First-principles data

Formula; Space group; Theory; Result
cubic KAgGeCl6; F-43m; r2SCAN+rVV10; "cell volume V (Z = 4) 839.7 Å³; volume per atom 23.33 Å³"
tetragonal BiSn4S5; I4; r2SCAN+rVV10; unit cell volume (20 atoms) 497.0 Å³
alpha-NaAlO2; R-3m; hybrid DFT (HSE06); "unit cell volume (hexagonal axes) 112.7 Å³; number of formula units Z 3"
trigonal W3ZrN4; P3m1; PET-OMat-S (machine-learned potential); cell volume (Z = 1) 101.8 Å³
hexagonal Ta4WN5; P-6m2; OFR2; "unit cell volume 106.4 Å³; number of atoms in the cell 10"
hexagonal Si3N; P6_322; TM; "cell volume V 94.87 Å³; number of atoms in the cell 8"
Li2MgCd; Fm-3m; DFT-PBEsol; "unit-cell volume 281.5 Å³; number of formula units Z 4"
cubic Rb2CuSbCl6; Fm-3m; DFT-PBEsol; volume of the conventional unit cell (Z = 4) 1057 Å³
trigonal Au2Al3; P-3m1; r2SCAN+D3(BJ); volume of the unit cell (5 atoms) 86.98 Å³
In3SbSe2; Fmmm; HISS+SOC; "unit-cell volume 618.3 Å³; number of atoms in the cell 24; volume per atom 25.76 Å³"
tetragonal TaAgZn2; P4mm; r2SCAN+SOC; "conventional cell volume 62.26 Å³; number of atoms in the cell 4; volume per atom 15.57 Å³"
tetragonal Mg2PdGa8; P4/mmm; DFT (r2SCAN); "unit cell volume 193.7 Å³; number of formula units Z 1"
trigonal HfNbPtS6; P3m1; r2SCAN+D3(BJ); "unit-cell volume (9 atoms) 181.3 Å³; volume per atom 20.14 Å³"
tetragonal YCrO4; I4_1/amd; revPBE; "unit cell volume 330.0 Å³; number of formula units Z 4"
monoclinic Cd5SnS5Se; Cm; DFT-PBEsol; "unit cell volume 612.4 Å³; number of formula units Z 2"
layered LiCoO2; R-3m; RPBE; unit cell volume (hexagonal axes, Z = 3) 101.9 Å³